Computed values

Formula; System; Method; Remark; Result
a-Hf–Si–O (16.7 at.% Hf, 16.7 at.% Si and 66.7 at.% O); boron substituting for silicon; HSE06 hybrid DFT; "this method missed its lab check; a learned potential made the glass; only 3 of 6 sites gave a value"; spread (1σ) across sites of the vertical defect level above Ev for charge -1 to 0 0.21 eV
a-Zr–Si–O (16.7 at.% Zr, 16.7 at.% Si and 66.7 at.% O); titanium substituting for zirconium; HSE06 hybrid DFT; "this method missed its lab check; a learned potential made the glass"; "spread (1σ) across sites of the vertical defect level above Ev for charge +1 to 0 0.33 eV; spread (1σ) across sites of the vertical defect level above Ev for charge 0 to -1 0.22 eV; spread (1σ) across sites of the vertical defect level above Ev for charge -1 to 0 0.37 eV"
amorphous SiO2; Pt on Si's site; HSE06 hybrid DFT; "this method missed its lab check; a learned potential made the glass; HSE06 spreads holes too much in silica"; "spread (1σ) across sites of the vertical defect level above Ev for charge +1 to 0 0.15 eV; spread (1σ) across sites of the vertical defect level above Ev for charge 0 to +1 0.09 eV; spread (1σ) across sites of the vertical defect level above Ev for charge 0 to -1 0.62 eV; spread (1σ) across sites of the vertical defect level above Ev for charge -1 to 0 0.25 eV; spread (1σ) across sites of the vertical defect level above Ev for charge -1 to -2 0.40 eV; spread (1σ) across sites of the vertical defect level above Ev for charge -2 to -1 0.58 eV"
amorphous ZrO2; Ti on Zr's site; HSE06 hybrid DFT; "this method missed its lab check; a learned potential made the glass"; "spread (1σ) across sites of the vertical defect level above Ev for charge +1 to 0 0.20 eV; spread (1σ) across sites of the vertical defect level above Ev for charge 0 to -1 0.17 eV; spread (1σ) across sites of the vertical defect level above Ev for charge -1 to 0 0.23 eV; spread (1σ) across sites of the vertical defect level above Ev for charge -2 to -1 0.25 eV"
a-Ti–O (33.3 at.% Ti and 66.7 at.% O); hafnium substituting for titanium; HSE06 hybrid DFT; "this method missed its lab check; a learned potential made the glass"; spread (1σ) across sites of the vertical defect level above Ev for charge +1 to 0 0.22 eV